Simulation summary

formula, space group, functional, result
Ba3SnP3, P21/c, r2SCAN + SOC, spin splitting of the valence band 0.00 meV; valence-band spin-splitting constant 0.00 eV Å; spin-orbit-induced spin splitting in the conduction band 0.00 meV; conduction-band spin-splitting constant α 0.00 eV Å
KNaLaCl5, C2/c, r2SCAN + SOC, spin splitting of the valence band 0.00 meV; valence-band spin-splitting constant 0.00 eV Å; spin-orbit-induced spin splitting in the conduction band 0.00 meV; conduction-band spin-splitting constant α 0.00 eV Å
Ba2AsI, R-3m, r2SCAN + SOC, spin splitting of the valence band 0.00 meV; valence-band spin-splitting constant 0.00 eV Å; spin-orbit-induced spin splitting in the conduction band 0.00 meV; conduction-band spin-splitting constant α 0.00 eV Å
Sn2O3, R-3, r2SCAN + SOC, spin splitting of the valence band 0.00 meV; valence-band spin-splitting constant 0.00 eV Å; spin-orbit-induced spin splitting in the conduction band 0.00 meV; conduction-band spin-splitting constant α 0.00 eV Å
Fr2NaYF6, Fm-3m, r2SCAN + SOC, spin splitting of the valence band 0.00 meV; valence-band spin-splitting constant 0.00 eV Å; spin-orbit-induced spin splitting in the conduction band 0.00 meV; conduction-band spin-splitting constant α 0.00 eV Å
SrB4S7, Pmn21, r2SCAN + SOC, spin splitting of the valence band 0.00 meV; spin-orbit-induced spin splitting in the conduction band 1 meV
LaPdBr, P-3m1, r2SCAN + SOC, spin splitting of the valence band 0.00 meV; valence-band spin-splitting constant 0.00 eV Å; spin-orbit-induced spin splitting in the conduction band 0.00 meV; conduction-band spin-splitting constant α 0.00 eV Å
CsWAsO6, Ima2, r2SCAN + SOC, spin splitting of the valence band 0.00 meV; spin-orbit-induced spin splitting in the conduction band 13 meV; conduction-band spin-splitting constant α 0.22 eV Å
Al2Si2O5(OH)4, Cc, r2SCAN + SOC, spin splitting of the valence band 0.00 meV; spin-orbit-induced spin splitting in the conduction band 0.00 meV
ZnSb, P21/c, r2SCAN + SOC, spin splitting of the valence band 0.00 meV; valence-band spin-splitting constant 0.00 eV Å; spin-orbit-induced spin splitting in the conduction band 0.00 meV; conduction-band spin-splitting constant α 0.00 eV Å
K3VO2(SO4)2, P21, r2SCAN + SOC, spin splitting of the valence band 0.00 meV; spin-orbit-induced spin splitting in the conduction band 3 meV
MgS2O7, P-1, r2SCAN + SOC, spin splitting of the valence band 0.00 meV; valence-band spin-splitting constant 0.00 eV Å; spin-orbit-induced spin splitting in the conduction band 0.00 meV; conduction-band spin-splitting constant α 0.00 eV Å
Cs5Nb2S4Cl9, Immm, r2SCAN + SOC, spin splitting of the valence band 0.00 meV; valence-band spin-splitting constant 0.00 eV Å; spin-orbit-induced spin splitting in the conduction band 0.00 meV; conduction-band spin-splitting constant α 0.00 eV Å
C16H14F6N4O6S2Te2, P-1, r2SCAN + SOC, spin splitting of the valence band 0.00 meV; valence-band spin-splitting constant 0.00 eV Å; spin-orbit-induced spin splitting in the conduction band 0.00 meV; conduction-band spin-splitting constant α 0.00 eV Å
CaAl2Si3O10·3H2O, Cc, r2SCAN + SOC, spin splitting of the valence band 0.00 meV; spin-orbit-induced spin splitting in the conduction band 0.00 meV
C10H18N8S2, C2/c, r2SCAN + SOC, spin splitting of the valence band 0.00 meV; valence-band spin-splitting constant 0.00 eV Å; spin-orbit-induced spin splitting in the conduction band 0.00 meV; conduction-band spin-splitting constant α 0.00 eV Å
RbNaPoCl6, P312, r2SCAN + SOC, spin splitting of the valence band 13 meV; spin-orbit-induced spin splitting in the conduction band 160 meV
AgBSe2, P-1, r2SCAN + SOC, spin splitting of the valence band 0.00 meV; valence-band spin-splitting constant 0.00 eV Å; spin-orbit-induced spin splitting in the conduction band 0.00 meV; conduction-band spin-splitting constant α 0.00 eV Å
(ClO2)NbF6, Pmmn, r2SCAN + SOC, spin splitting of the valence band 0.00 meV; valence-band spin-splitting constant 0.00 eV Å; spin-orbit-induced spin splitting in the conduction band 0.00 meV; conduction-band spin-splitting constant α 0.00 eV Å
RbAuBr2Cl, C2/m, r2SCAN + SOC, spin splitting of the valence band 0.00 meV; valence-band spin-splitting constant 0.00 eV Å; spin-orbit-induced spin splitting in the conduction band 0.00 meV; conduction-band spin-splitting constant α 0.00 eV Å
C16H22F4I2N2, P-1, r2SCAN + SOC, spin splitting of the valence band 0.00 meV; valence-band spin-splitting constant 0.00 eV Å; spin-orbit-induced spin splitting in the conduction band 0.00 meV; conduction-band spin-splitting constant α 0.00 eV Å
Mg4(CN2)N2, Pnma, r2SCAN + SOC, spin splitting of the valence band 0.00 meV; valence-band spin-splitting constant 0.00 eV Å; spin-orbit-induced spin splitting in the conduction band 0.00 meV; conduction-band spin-splitting constant α 0.00 eV Å
Rb4Sn3Cl10, I4/mmm, r2SCAN + SOC, spin splitting of the valence band 0.00 meV; valence-band spin-splitting constant 0.00 eV Å; spin-orbit-induced spin splitting in the conduction band 0.00 meV; conduction-band spin-splitting constant α 0.00 eV Å
Rb2K2CdAs2, R-3m, r2SCAN + SOC, spin splitting of the valence band 0.00 meV; valence-band spin-splitting constant 0.00 eV Å; spin-orbit-induced spin splitting in the conduction band 0.00 meV; conduction-band spin-splitting constant α 0.00 eV Å
MgInAlS4, I-4, r2SCAN + SOC, spin splitting of the valence band 0.00 meV; spin-orbit-induced spin splitting in the conduction band 0.00 meV
NiAs-type MgTe, P63/mmc, r2SCAN + SOC, spin splitting of the valence band 0.00 meV; valence-band spin-splitting constant 0.00 eV Å; spin-orbit-induced spin splitting in the conduction band 0.00 meV; conduction-band spin-splitting constant α 0.00 eV Å
SrGaAlTe4, P4/nbm, r2SCAN + SOC, spin splitting of the valence band 0.00 meV; valence-band spin-splitting constant 0.00 eV Å; spin-orbit-induced spin splitting in the conduction band 0.00 meV; conduction-band spin-splitting constant α 0.00 eV Å
C16H17N3O4, P-1, r2SCAN + SOC, spin splitting of the valence band 0.00 meV; valence-band spin-splitting constant 0.00 eV Å; spin-orbit-induced spin splitting in the conduction band 0.00 meV; conduction-band spin-splitting constant α 0.00 eV Å
K2Be2Si3O9, P21/c, r2SCAN + SOC, spin splitting of the valence band 0.00 meV; valence-band spin-splitting constant 0.00 eV Å; spin-orbit-induced spin splitting in the conduction band 0.00 meV; conduction-band spin-splitting constant α 0.00 eV Å
SrYCuS3, P21/m, r2SCAN + SOC, spin splitting of the valence band 0.00 meV; valence-band spin-splitting constant 0.00 eV Å; spin-orbit-induced spin splitting in the conduction band 0.00 meV; conduction-band spin-splitting constant α 0.00 eV Å
La2H2ICl3, P3m1, r2SCAN + SOC, spin splitting of the valence band 0.00 meV; spin-orbit-induced spin splitting in the conduction band 15 meV
Nb3Sb2Te5, I-43m, r2SCAN + SOC, spin splitting of the valence band 14 meV; spin-orbit-induced spin splitting in the conduction band 0.00 meV